Simulation summary

formula; space group; theory; remark; result
AlFeO₄; I4₁md, tetragonal; PBEsol; not the ground state; "cell volume V 214.0 Å³; number of atoms in the cell 24"
Zn₃IrLa₂Ge₄; P4̄m2, tetragonal; r2SCAN; -; cell volume V (10 atoms) 194.1 Å³
Cd₂CuSrF₈; Cmmm, orthorhombic; PBEsol; -; "unit cell volume 367.6 Å³; number of formula units Z 2; volume per atom 15.32 Å³"
ZrSi₄C₅; Imm2, orthorhombic; PBE; -; "volume of the unit cell 231.8 Å³; number of formula units Z 2"